DFT results

We ran r²SCAN with spin–orbit coupling on RbTlB2F8 (R-3m) and found that its VB spin splitting is 0.00 meV, its valence-band spin-splitting strength α_v is 0.00 eV Å, its magnitude of the conduction-band spin splitting is 0.00 meV and its conduction-band spin-splitting constant α is 0.00 eV Å.
We ran r²SCAN with spin–orbit coupling on CsIn7S9 (Pmmn) and found that its VB spin splitting is 0.00 meV, its valence-band spin-splitting strength α_v is 0.00 eV Å, its magnitude of the conduction-band spin splitting is 0.00 meV and its conduction-band spin-splitting constant α is 0.00 eV Å.
When Sn2SrCs2Se4 (C2/m) is calculated with r²SCAN with spin–orbit coupling, the VB spin splitting is 0.00 meV, the valence-band spin-splitting strength α_v is 0.00 eV Å, the magnitude of the conduction-band spin splitting is 0.00 meV and the conduction-band spin-splitting constant α is 0.00 eV Å.
When N2H8P2O6F2 (C2/c) is calculated with r²SCAN with spin–orbit coupling, the VB spin splitting is 0.00 meV, the valence-band spin-splitting strength α_v is 0.00 eV Å, the magnitude of the conduction-band spin splitting is 0.00 meV and the conduction-band spin-splitting constant α is 0.00 eV Å.
When 8-manganese tetraphosphide is calculated with r²SCAN with spin–orbit coupling, the VB spin splitting is 0.00 meV, the valence-band spin-splitting strength α_v is 0.00 eV Å, the magnitude of the conduction-band spin splitting is 0.00 meV and the conduction-band spin-splitting constant α is 0.00 eV Å.
When AuScSe2 (R-3m) is calculated with r²SCAN with spin–orbit coupling, the VB spin splitting is 0.00 meV, the valence-band spin-splitting strength α_v is 0.00 eV Å, the magnitude of the conduction-band spin splitting is 0.00 meV and the conduction-band spin-splitting constant α is 0.00 eV Å.
When calcium nitride fluoride (Ca2NF) (Fd-3m) is calculated with r²SCAN with spin–orbit coupling, the VB spin splitting is 0.00 meV, the valence-band spin-splitting strength α_v is 0.00 eV Å, the magnitude of the conduction-band spin splitting is 0.00 meV and the conduction-band spin-splitting constant α is 0.00 eV Å.
We ran r²SCAN with spin–orbit coupling on TlPb2BrF4 (P4/mmm) and found that its VB spin splitting is 0.00 meV, its valence-band spin-splitting strength α_v is 0.00 eV Å, its magnitude of the conduction-band spin splitting is 0.00 meV and its conduction-band spin-splitting constant α is 0.00 eV Å.
We ran r²SCAN with spin–orbit coupling on C15H12ClNO2 (C2) and found that its VB spin splitting is 0.00 meV and its magnitude of the conduction-band spin splitting is 0.00 meV.
We ran r²SCAN with spin–orbit coupling on LiNa2AsS4 (I-42m) and found that its VB spin splitting is 0.00 meV and its magnitude of the conduction-band spin splitting is 0.00 meV.
We ran r²SCAN with spin–orbit coupling on Na6UO6 (R-3) and found that its VB spin splitting is 0.00 meV, its valence-band spin-splitting strength α_v is 0.00 eV Å, its magnitude of the conduction-band spin splitting is 0.00 meV and its conduction-band spin-splitting constant α is 0.00 eV Å.
We ran r²SCAN with spin–orbit coupling on C11H19NO6 (P-1) and found that its VB spin splitting is 0.00 meV, its valence-band spin-splitting strength α_v is 0.00 eV Å, its magnitude of the conduction-band spin splitting is 0.00 meV and its conduction-band spin-splitting constant α is 0.00 eV Å.
We ran r²SCAN with spin–orbit coupling on Ca2LiBr5 (Cmcm) and found that its VB spin splitting is 0.00 meV, its valence-band spin-splitting strength α_v is 0.00 eV Å, its magnitude of the conduction-band spin splitting is 0.00 meV and its conduction-band spin-splitting constant α is 0.00 eV Å.
We ran r²SCAN with spin–orbit coupling on SrGeV2O8 (P-3) and found that its VB spin splitting is 0.00 meV, its valence-band spin-splitting strength α_v is 0.00 eV Å, its magnitude of the conduction-band spin splitting is 0.00 meV and its conduction-band spin-splitting constant α is 0.00 eV Å.
We ran r²SCAN with spin–orbit coupling on C7H16B9N (Cc) and found that its VB spin splitting is 0.00 meV and its magnitude of the conduction-band spin splitting is 0.00 meV.
When BaAu2SnSeS3 (P1) is calculated with r²SCAN with spin–orbit coupling, the VB spin splitting is 26 meV, the valence-band spin-splitting strength α_v is 0.30 eV Å, the magnitude of the conduction-band spin splitting is 6 meV and the conduction-band spin-splitting constant α is 0.25 eV Å.
We ran r²SCAN with spin–orbit coupling on platinum triiodide (PtI3) (C2/c) and found that its VB spin splitting is 0.00 meV, its valence-band spin-splitting strength α_v is 0.00 eV Å, its magnitude of the conduction-band spin splitting is 0.00 meV and its conduction-band spin-splitting constant α is 0.00 eV Å.
When ZnHgS2 (I-42d) is calculated with r²SCAN with spin–orbit coupling, the VB spin splitting is 4 meV, the valence-band spin-splitting strength α_v is 0.14 eV Å and the magnitude of the conduction-band spin splitting is 0.00 meV.
We ran r²SCAN with spin–orbit coupling on BiCs3O4 (Imm2) and found that its VB spin splitting is 0.00 meV and its magnitude of the conduction-band spin splitting is 0.00 meV.
When NbSrSbO6 (P-31c) is calculated with r²SCAN with spin–orbit coupling, the VB spin splitting is 0.00 meV, the valence-band spin-splitting strength α_v is 0.00 eV Å, the magnitude of the conduction-band spin splitting is 0.00 meV and the conduction-band spin-splitting constant α is 0.00 eV Å.
We ran r²SCAN with spin–orbit coupling on magnesium tungstate (MgWO4) (C2/c) and found that its VB spin splitting is 0.00 meV, its valence-band spin-splitting strength α_v is 0.00 eV Å, its magnitude of the conduction-band spin splitting is 0.00 meV and its conduction-band spin-splitting constant α is 0.00 eV Å.
We ran r²SCAN with spin–orbit coupling on SrXe3F18P2 (C2/m) and found that its VB spin splitting is 0.00 meV, its valence-band spin-splitting strength α_v is 0.00 eV Å, its magnitude of the conduction-band spin splitting is 0.00 meV and its conduction-band spin-splitting constant α is 0.00 eV Å.
We ran r²SCAN with spin–orbit coupling on Bi5O7I (Ibca) and found that its VB spin splitting is 0.00 meV, its valence-band spin-splitting strength α_v is 0.00 eV Å, its magnitude of the conduction-band spin splitting is 0.00 meV and its conduction-band spin-splitting constant α is 0.00 eV Å.
We ran r²SCAN with spin–orbit coupling on C7H5ClN4O (P21/c) and found that its VB spin splitting is 0.00 meV, its valence-band spin-splitting strength α_v is 0.00 eV Å, its magnitude of the conduction-band spin splitting is 0.00 meV and its conduction-band spin-splitting constant α is 0.00 eV Å.